Simulation summary

crystal; space group; case; theory; remark; work function [eV]
La5Sb3; P63/mcm; (11-20) surface; r2SCAN meta-GGA; -; 2.79
cubic perovskite SrNbO3(100) surface; Pm-3m; -; r2SCAN meta-GGA; -; 2.52
Hf2Mo3N6 (hafnium molybdenum nitride); P63/mcm; (11-20) surface; r2SCAN meta-GGA; -; 3.85
intermetallic SrZn2(11-20) surface; P6/mmm; 11.1 Å film; HSE06 hybrid DFT; -; 2.99
intermetallic MgAg4Al2(0001) surface; R-3m; 20.8 Å film; r²SCAN+rVV10; doubtful; 3.98
CaAuSb (calcium gold antimonide); P63mc; (10-10) surface, terminated by a half layer of Ca over AuSb; r2SCAN meta-GGA; -; 2.19
YbMo6S8; R-3; (10-11) surface, ending in half a plane of Yb over S; r2SCAN meta-GGA; -; 4.84
Fe2Co3Ge (iron cobalt germanide); P-3m1; (0001) surface; r2SCAN meta-GGA; -; 4.64